Simulation summary

formula & symmetry & case & functional & remark & result & experiment \\
\hline
Rb2Ce2S5 & Cmce & - & r2SCAN+rVV10 & - & single-crystal elastic constant C11 76.3 GPa; single-crystal elastic constant C12 17.8 GPa; single-crystal elastic constant C13 18.0 GPa; single-crystal elastic constant C22 85.1 GPa; single-crystal elastic constant C23 50.8 GPa; single-crystal elastic constant C33 84.9 GPa & - \\
Ge2Sn2Se3Te & Amm2 & - & HISS+SOC & - & calculated lowest direct bandgap 0.824 eV & - \\
Zn3BeTe4 & I-42m & calculated at 300 K & r2SCAN+rVV10 & - & 50% thermal conductivity accumulation frequency 33 cm⁻¹; 90% thermal conductivity accumulation frequency 77 cm⁻¹ & - \\
MgPt5P & P4/mmm & - & r2SCAN & - & (1/ρ)(dρ/dT) at room temperature 0.36 % per K; volume resistivity at 77 K 2.7 micro-ohm cm; 300 K resistivity of a 8 nm line along the most conductive of the three axes 31 micro-ohm cm; 300 K current-weighted mean free path of conduction electrons 13 nm; Drude relaxation time at room temperature 17 fs; Wiedemann–Franz electronic thermal conductivity at room temperature 49 W/m-K & - \\
Tl3BiO3 & P2_1/m & - & r2SCAN + spin-orbit coupling & - & valence-band spin-splitting energy 0.00 meV; VB spin-splitting coefficient α 0.00 eV Å; conduction-band spin splitting 0.00 meV; spin-splitting strength α in the conduction band 0.00 eV Å & - \\
B3 BeTe & - & - & HSE06 & - & calculated electronic band gap 2.69 eV & band gap = 2.8 eV \\
CoNi4Rh4 & I4/mmm & - & r2SCAN & - & D(E_F) 1.04 per eV per atom & - \\
InSi & Cccm & - & PBEsol & - & atomic volume 23.1 Å³ per atom & - \\
NaV3(PO4)3 & Ima2 & - & r2SCAN+U & - & highest spin moment in any atom-centred sphere 1.85 Bohr magnetons; average spin splitting in the highest 1 eV of occupied states 0.003 eV; splitting between spin-up and spin-down bands averaged over the bottom 1 eV of empty states 0.009 eV; stabilization energy of the best altermagnetic state over the best competing magnetic state 0.6 meV per magnetic atom & - \\
CsICl2 & R-3m & - & BSE on r2SCAN & - & Cl K-edge linear dichroism 0.64 Mb; BSE depth of the lowest-energy Cl K-edge XAS peak below the CBM 3.2 eV & - \\
Sc2CO & R-3m & - & r2SCAN & - & D(E_F) 0.022 per eV per atom & - \\
low-temperature La2WO6 & - & - & r2SCAN & - & electron density-of-states effective mass 12 m_e; conduction-band effective DOS at room temperature 1e+21 cm⁻³; ΔE to next CB 0.00 eV; hole mass 9.1 m_e; m_h* (DOS) 12 m_e; hole effective density of states (Nv) at room temperature 9.9e+20 cm⁻³ & - \\
Ca2CrHfO6(10-1) surface & P2_1/c & top layer O, then O and O & r2SCAN+U & - & outward displacement of the outermost O atoms relative to the slab centre -0.26 Å & - \\
diamond (C) & - & aluminum-phosphorus pair (Al_C–P_C) & r2SCAN & - & metastable (-/2-) level relative to the valence band maximum 3.90 eV & - \\
Ta3Pd2Zn & P4mm & in the unit cell of Zr3Pd2Zn & LDA & - & DOS within ~0.2 eV of E_F 0.820 states/eV per atom & - \\
SnTcF6 & R-3 & - & r2SCAN & - & E_hull 1 meV per atom; cohesion energy 4.27 eV atom⁻¹; ρ 4.24 g/cm^3; E_form (SOC) -2.412 eV atom⁻¹ & - \\
PbGe3 & P-4m2 & - & r2SCAN+rVV10, for the best-conducting or the mean polarisation & above a zero of ε1 at 0.32 eV that is too damped to count & lowest plasmon energy for the electric field along the most conductive direction or averaged over directions 14.75 eV & - \\
Ni6InTe2 & I4mm & - & r2SCAN & - & n(Te 5s) per atom summed over filled states 1.8; occupied Te 5s band center relative to the Fermi level -12.52 eV; n(Te 5p) per atom summed over filled states 4.3; occupied Te 5p band center relative to the Fermi level -4.59 eV & - \\
OsSb2 & Pnnm & - & r2SCAN & - & mean on-site force constant Φ_ii of Os 257 N/m; mean on-site force constant Φ_ii of Sb 202 N/m & - \\
La2ZnSnBi3 & P-4m2 & - & r2SCAN+rVV10 & - & electronic density of states N(E_F) with SO coupling 0.35 per eV per atom & - \\
Sc5Cu2Bi & I4/mcm & - & r2SCAN & - & mean Bader effective charge Q_B of Sc 1.32 e; mean Bader effective charge Q_B of Cu -2.15 e; mean Bader effective charge Q_B of Bi -2.12 e & - \\
CaSn2O5 & Cmcm & - & r2SCAN & - & E_hull 98 meV per atom; cohesion energy 5.02 eV atom⁻¹; ρ 5.21 g/cm^3; E_form (SOC) -2.160 eV atom⁻¹ & - \\
melt-quenched amorphous Zr0.76La0.24O1.88 & - & - & r2SCAN+rVV10 & a learned potential made the glass & amorphous limit of thermal conductivity (Cahill–Pohl) at room temperature 0.99 W/m-K; high-temperature amorphous limit of thermal conductivity (Cahill–Pohl) 1.1 W/m-K; longitudinal sound speed c_L 5.58 km s⁻¹; shear sound velocity 2.91 km s⁻¹ & - \\
Bi3SbSe6 & P2_1/m & - & r2SCAN+rVV10 & - & single-crystal elastic constant C11 51.2 GPa; single-crystal elastic constant C12 20.9 GPa; single-crystal elastic constant C13 22.2 GPa; single-crystal elastic constant C22 76.4 GPa; single-crystal elastic constant C23 17.3 GPa; single-crystal elastic constant C33 38.7 GPa & - \\